Calculated properties

La2RhSi3 (Fmmm) was studied in r2SCAN, where its average partial charge on lanthanum by Bader partitioning equals 1.54 e, its average partial charge on rhodium by Bader partitioning equals -1.25 e and its average partial charge on silicon by Bader partitioning equals -0.61 e.